Calculated properties

Within r2SCAN meta-GGA, AcCoN3 (C2/m) is found to have a nitrogen 2p occupation number per atom of 3.3 and a barycentre of the filled part of the N 2p band referenced to the valence band edge E$_{v}$ of -5.60 eV.